Compound & Symmetry & System & Theory & Remark & Result \\
\hline
α-quartz silicon(IV) oxide & P3$_{2}$21 & magnesium-for-silicon substitution adjacent to a sulfur-for-oxygen substitution & HSE06 & Mg_Si–S_O(+3) has rearranged away from the named sites; Mg_Si–S_O(+3) may not be converged; the host may rearrange around Mg_Si–S_O(+3); the host may rearrange around Mg_Si(+1); a lower state of Mg_Si(+1) may be missing; S_O(+2) may not be converged; the host may rearrange around S_O(+2) & association energy (positive means attraction) for (Mg$_{\mathrm{Si}}$-S$_{\mathrm{O}}$)$^{3+}$ formed from Mg$_{\mathrm{Si}}^{1+}$ + S$_{\mathrm{O}}^{2+}$ 7.17 eV \\
m-hafnium(IV) oxide & - & tin-for-hafnium substitution adjacent to the oxygen self-interstitial & PBE0 & - & association energy (positive means attraction) for (Sn$_{\mathrm{Hf}}$-O$_{\mathrm{i}}$)$^{2+}$ formed from Sn$_{\mathrm{Hf}}^{0}$ + O$_{\mathrm{i}}^{2+}$ 0.13 eV; association energy (positive means attraction) for (Sn$_{\mathrm{Hf}}$-O$_{\mathrm{i}}$)$^{1+}$ formed from Sn$_{\mathrm{Hf}}^{0}$ + O$_{\mathrm{i}}^{1+}$ 0.10 eV; association energy (positive means attraction) for (Sn$_{\mathrm{Hf}}$-O$_{\mathrm{i}}$)$^{0}$ formed from Sn$_{\mathrm{Hf}}^{0}$ + O$_{\mathrm{i}}^{0}$ -0.02 eV; association energy (positive means attraction) for (Sn$_{\mathrm{Hf}}$-O$_{\mathrm{i}}$)$^{2-}$ formed from Sn$_{\mathrm{Hf}}^{0}$ + O$_{\mathrm{i}}^{2-}$ 0.06 eV \\